DFT results

- AlCrRhO6 [P42nm], at 600 K: r²SCAN lattice thermal conductivity 8.6 W/(m K), isotopically pure lattice thermal conductivity 8.6 W/(m K), lattice thermal conductivity in 100 nm grains 6.2 W/(m K), lattice thermal diffusivity 2.2 mm²/s, isochoric heat capacity 3.93 MJ/(m³ K), heat capacity weighted anharmonic linewidth percent of frequency 2.3
- rhombohedral HfH2Te [#160], evaluated at temperature T = 300 K: r²SCAN lattice thermal conductivity (a) 7.3 W/(m K), lattice thermal conductivity (b) 7.3 W/(m K), lattice thermal conductivity (c) 7.5 W/(m K)
- NZP-type CsZr2P3O12, evaluated at temperature T = 600 K: r²SCAN lattice thermal conductivity (a) 1.2 W/(m K), lattice thermal conductivity (b) 1.2 W/(m K), lattice thermal conductivity (c) 1.4 W/(m K)
- rhombohedral Rh3FeZn2O8 [#166], evaluated at temperature T = 600 K: r2SCAN+U lattice thermal conductivity (a) 15 W/(m K), lattice thermal conductivity (b) 15 W/(m K), lattice thermal conductivity (c) 12 W/(m K)
- trigonal BaGeTeO6 [#149], evaluated at temperature T = 600 K: r²SCAN lattice thermal conductivity (a) 4.9 W/(m K), lattice thermal conductivity (b) 4.9 W/(m K), lattice thermal conductivity (c) 2.3 W/(m K)
- CaFe2O4-type La2BaO4, evaluated at temperature T = 300 K: r²SCAN lattice thermal conductivity (a) 1.5 W/(m K), lattice thermal conductivity (b) 2.7 W/(m K), lattice thermal conductivity (c) 1.4 W/(m K)
- rhombohedral Pr4Si3S12 [#161], evaluated at temperature T = 600 K: r²SCAN lattice thermal conductivity (a) 0.37 W/(m K), lattice thermal conductivity (b) 0.37 W/(m K), lattice thermal conductivity (c) 0.52 W/(m K)
- monoclinic V3LaO9 [#11], evaluated at temperature T = 300 K: r²SCAN lattice thermal conductivity (a) 1.5 W/(m K), lattice thermal conductivity (b) 2.6 W/(m K), lattice thermal conductivity (c) 1.9 W/(m K)